compound	symmetry	case	theory	result	experimental value
Ag2TeO4	No. 55	-	r2SCAN	lightness (L*) 46; CIELAB a* (+ red, − green) 4; b* value 0.00; CIELAB chroma 4	-
γ-MoC	No. 187	+2% isotropic strain within the (0001) plane	r2SCAN+rVV10	DOS near E_F (about ±0.2 eV) 0.209 states/eV per atom; mean carrier speed at the Fermi energy 5.686 10⁵ m/s; strain energy 19.60 meV atom⁻¹; avg. in-plane stress (+ = tension) 14.78 GPa	-
Zr3SnN2	No. 194	-	r2SCAN	absorption cross section per unit volume of a small sphere in water from 400 to 700 nm 16 μm²/μm³; absorption cross section per unit volume of a small sphere in water from 700 to 1350 nm 3.8 μm²/μm³	-
MgAu(111)/BaTe3(101)	-	-	r2SCAN+rVV10	minimum distance across the interface d_min 2.74 angstrom; interface dipole Δ -1.03 eV	-
Mo15Co	Pm-3m	-0.75% uniaxial strain along [111]	PBEsol	net spin moment 0.1 μ_B/atom	-
w-BN	P63mc	temperature: 300, grain: 20	r2SCAN+rVV10	lattice thermal conductivity along the c axis at room temperature (BTE, r2SCAN) 635.34 W/m-K	BN (hexagonal, P63/mmc): thermal conductivity 3 W/(m K) (along c, approximate value)
MgZn2S2Se(100) slab	No. 44	film thickness 5.8 Å	HSE06	surface energy σ 0.5 J m-2	-
YF3	No. 176	conduction-band electrons	r2SCAN+SOC	Seebeck coefficient (1e+18 cm⁻³ doping, 300 K) -579 μV K⁻¹; Seebeck coefficient (1e+19 cm⁻³ doping, 300 K) -382 μV K⁻¹; Seebeck coefficient (1e+20 cm⁻³ doping, 300 K) -193 μV K⁻¹; Seebeck coefficient (1e+21 cm⁻³ doping, 300 K) -65 μV K⁻¹	-